formula, space group, functional, result
BaSrTiSe4, P21/m, r2SCAN+SOC, unit cell volume 429.4 Å³; number of atoms in the cell 14
CaMgScGe2, "Cmmm, orthorhombic", GGA-PBE, unit cell volume (Z = 4) 444.7 Å³
WReS2Te2, "P-6m2, hexagonal", rev-vdW-DF2, unit cell volume 127.6 Å³; number of atoms in the cell 6
CuMgO2, P-6m2, PBE+D3(BJ), unit cell volume (12 atoms) 150.4 Å³
NaI3O8, "P-421m, tetragonal", r²SCAN, unit cell volume 410.4 Å³; number of formula units Z 2
MnFeNi6, "P4/mmm, tetragonal", PET-OMat-S (machine-learned potential), unit cell volume 89.21 Å³; number of formula units Z 1
cubic FeF3, "Pm-3m, cubic", HSE, unit cell volume (Z = 1) 57.20 Å³
KNaHg2Br6, "R-3, rhombohedral", HSE, "unit cell volume (hexagonal axes, 30 atoms) 1088 Å³; volume per atom 36.25 Å³"
Cu2CdO3, "Pmmn, orthorhombic", r²SCAN, unit cell volume (12 atoms) 141.8 Å³
Hf2MoIn, "P4/mmm, tetragonal", r²SCAN, unit cell volume 79.59 Å³; number of atoms in the cell 4; volume per atom 19.90 Å³
Ag2CuSn, "Pmm2, orthorhombic", GGA-PBE, unit cell volume (Z = 2) 146.6 Å³; volume per atom 18.33 Å³
Hf2AlGe2, C2/m, PET-OMAD-S (machine-learned potential), unit cell volume 174.2 Å³; number of atoms in the cell 10
Ti8AgZn3, "P4/mmm, tetragonal", r²SCAN, unit cell volume (12 atoms) 196.0 Å³
TlCl2Br, "Cm, monoclinic", HSE06+D3, unit cell volume 497.0 Å³; number of formula units Z 4
SnGeC2, "P-4m2, tetragonal", GGA-PBEsol, unit cell volume 110.7 Å³; number of formula units Z 2
Cd2SSe, "R-3m, rhombohedral", GGA-PBE, unit cell volume (hexagonal axes) 270.7 Å³; number of formula units Z 3
PtAu2Cu, "Cmmm, orthorhombic", HISS, unit cell volume (8 atoms) 125.0 Å³
InAl5PAs5, Pmm2, GFN1-xTB (tight binding), unit cell volume (Z = 1) 266.8 Å³
ScCoGa4, Cmcm, r²SCAN, unit cell volume 376.1 Å³; number of atoms in the cell 24; volume per atom 15.67 Å³
La2Zn3Hg3Si2, C2, SevenNet-0 (machine-learned potential), unit cell volume 435.6 Å³; number of atoms in the cell 20
PdCoAu6, "I4/mmm, tetragonal", GGA-PBEsol, unit cell volume 255.2 Å³; number of formula units Z 2
In2SbAs, "P-4m2, tetragonal", GGA-PBEsol, unit cell volume (4 atoms) 125.5 Å³
Ba5CaMg4, "P4/mmm, tetragonal", r²SCAN, unit cell volume (10 atoms) 445.4 Å³
Ga3AlAs3Sb, R3m, r²SCAN, unit cell volume (hexagonal axes) 582.9 Å³; number of atoms in the cell 24; volume per atom 24.29 Å³